DFT results

Crystal  Symmetry  Theory  Remark  Result
rhombohedral AlF3 (01-12) on top of monoclinic TaON (100)  -  r2SCAN+rVV10  -  work of separation 1.74 J/m^2; d_min (film–substrate) 1.92 Å; interface dipole Δ 2.10 eV
orthorhombic TiNiRhPd  No. 47  r2SCAN  -  shear modulus G 108 GPa; elastic modulus (E) 278 GPa; ν 0.29; density 9.76 g/cm³; B 216 GPa; universal elastic anisotropy index 0.51
triclinic NbSeO5  No. 1  r2SCAN and r2SCAN+rVV10  -  largest electro-optic tensor element rij 33.7 pm/V; maximum electro-optic figure of merit n³r 361 pm/V; maximum electro-optic figure of merit n³r/ε (ε along the field) 12.4 pm/V
interface between crystalline HfTaN2 and ZrO2, with 2 interfacial O atoms per nm²  -  r2SCAN with HSE06 band edges  a learned potential made the glass; doubtful  barrier height ΦBp 4.084 eV